Calculations on rhombohedral Pd<sub>5</sub>Ge (No. 155) with GGA-PBEsol yield a unit cell volume (hexagonal axes, 18 atoms) of 260.7 Å³.

With PET-MAD-S 1.6 (machine-learned potential), we obtain for L12 TiZn<sub>3</sub> a unit cell volume of 58.07 Å³ and a number of formula units Z of 1.